Simulation summary

Calculations on Y$_{4}$MgGe$_{4}$ [Pnma] with r2SCAN meta-GGA yield an electric field gradient V$_{zz}$ at Mg of -0.97 ×10²¹ V/m², an EFG asymmetry parameter η at the Mg site of 0.96, a Mg quadrupolar coupling constant C$_{Q}$ (absolute value) of 4.65 MHz and a highest nuclear quadrupole resonance frequency of magnesium of 1.24 MHz.